DFT results

Task: estimate the SevenNet-l3i5 (machine-learned potential) result for tetragonal CaCl2.
Answer: unit cell volume 175.5 Å³ and number of atoms in the cell 6

Q: What does r2SCAN give for Mg2ZrS4 (Cmcm)?
A: The unit cell volume is 527.5 Å³, the number of atoms in the cell is 28 and the volume per atom is 18.84 Å³.

Q: What does PBE+U give for AgNiVF6 (P321)?
A: The unit cell volume (27 atoms) is 352.1 Å³ and the volume per atom is 13.04 Å³.

Task: estimate the WC result for Sr2HfZrO6 (Amm2).
Answer: unit cell volume (20 atoms) 279.6 Å³

Q: What does HSEsol give for Sc2AlN3 (P-3m1)?
A: The unit cell volume is 60.79 Å³, the number of formula units Z is 1 and the volume per atom is 10.13 Å³.

Task: estimate the r2SCAN result for Fe2Rh3Pd (P4/mmm).
Answer: unit cell volume (6 atoms) 83.52 Å³

Task: estimate the HSE06 result for Hf2WPd (Cmmm).
Answer: unit cell volume 146.1 Å³ and number of formula units Z 2

Task: estimate the HSE06 result for Ag2HgSiOTe3 (Cm).
Answer: unit cell volume (Z = 2) 461.9 Å³

Task: estimate the PET-OMat-S (machine-learned potential) result for Pb2BiSbS6 (C2/m).
Answer: unit cell volume 529.9 Å³ and number of atoms in the cell 20

Q: What does r2SCAN give for ScIn2AlN4 (P3m1)?
A: The unit cell volume (8 atoms) is 112.2 Å³.

Q: What does PET-OMat-S (machine-learned potential) give for Fe3NiB4 (Pm)?
A: The unit cell volume (8 atoms) is 63.46 Å³ and the volume per atom is 7.932 Å³.

Task: estimate the r2SCAN result for W.
Answer: unit cell volume (2 atoms) 31.42 Å³ and volume per atom 15.71 Å³

Q: What does PBEsol give for YZr2Al (P4/mmm)?
A: The unit cell volume (Z = 1) is 87.28 Å³.

Q: What does PBEsol give for Hf2Ag (I4/mmm)?
A: The unit cell volume is 119.5 Å³, the number of formula units Z is 2 and the volume per atom is 19.92 Å³.

Q: What does r2SCAN give for Hf2BI (P63/mmc)?
A: The unit cell volume (Z = 2) is 155.4 Å³.

Task: estimate the r2SCAN result for Li3ZnSbO5 (Cm).
Answer: unit cell volume (20 atoms) 191.2 Å³